DFT results

Formula  Symmetry  System  Functional  Result
AsTeSe3  P21/m  -  r2SCAN+rVV10  volume per atom 26.3 A^3/atom
C12H6Li2O4  P21/c  N on O's site, site 4e at 0.08 0.04 0.69, in equilibrium with the phases into which the crystal would decompose  r2SCAN+rVV10 with HSE06 band edges  defect formation energy with EF halfway between the VBM and CBM 2.72 eV